| crystal | symmetry | method | result |
|---|---|---|---|
| Fe3Si | Fm-3m | rVV10 | conventional cell volume (16 atoms) 177.1 Å³; volume per atom 11.07 Å³ |
| Y3BeCrS7 | P63 | r2SCAN | unit cell volume (24 atoms) 479.8 Å³ |
| Mo<sub>4</sub>Ir<sub>3</sub>Pt | Cmm2, No. 35 | r2SCAN | conventional cell volume (16 atoms) 237.0 Å³ |
| Rh<sub>2</sub>Zn<sub>3</sub>Pt<sub>3</sub> | C222, No. 21 | PBEsol | unit cell volume (Z = 2) 224.3 Å³; volume per atom 14.02 Å³ |
| RuIr | P4/mmm | SevenNet-l3i5 (machine-learned potential) | unit-cell volume 28.59 Å³; number of formula units Z 1 |
| nickel monoaluminide | P2<sub>1</sub>3, No. 198 | PET-OMAD-S (machine-learned potential) | volume of the conventional unit cell (Z = 4) 95.96 Å³ |
| CdHg3Te4 | P-43m | PBEsol | unit cell volume (8 atoms) 275.4 Å³ |
| WTaN<sub>2</sub> | P3m1, No. 156 | PBEsol | unit cell volume (Z = 1) 48.88 Å³ |
| rock salt zirconium carbide | - | r²SCAN+D4 | volume of the conventional unit cell (8 atoms) 104.1 Å³ |
| Rb<sub>2</sub>NaTcO<sub>4</sub> | I-4, No. 82 | HSE06 | volume of the conventional unit cell 298.4 Å³; number of formula units Z 2 |
| TiNbSi<sub>2</sub> | P4/mmm, No. 123 | PBE | unit-cell volume 67.12 Å³; number of atoms in the cell 4; volume per atom 16.78 Å³ |
| YTeH | P-6m2, No. 187 | MS-PBEl | cell volume V (3 atoms) 58.95 Å³ |
| NiIn<sub>2</sub> | Fm-3m, No. 225 | PBEsol | unit-cell volume 230.2 Å³; number of formula units Z 4; volume per atom 19.18 Å³ |
| Tl2GeTe5 | I4/mcm | r²SCAN+rVV10 | cell volume V (32 atoms) 1039 Å³; volume per atom 32.46 Å³ |
| BaCaAg<sub>2</sub>Te<sub>2</sub>F<sub>2</sub> | P4mm, No. 99 | LDA | unit-cell volume 169.9 Å³; number of formula units Z 1 |
| lead metastannate | R-3, No. 148 | r2SCAN | volume of the unit cell (hexagonal axes, 30 atoms) 522.6 Å³ |